[LC-ωPBE] KCdFBrCl in P1: calculated electronic band gap = 10.0 eV
[r²SCAN+rVV10] C14H9O10S2Yb in P-1: calculated electronic band gap = 0.9 eV
[DD-PBE0] Al2ZnO4 spinel in Fd-3m, biaxially strained by -0.5% in the (001) plane: calculated electronic band gap = 7.2 eV
[HISS+SOC] Na2SrO2 in P-3m1, (11-20) surface, 11.2 Å film: calculated electronic band gap = 3.6 eV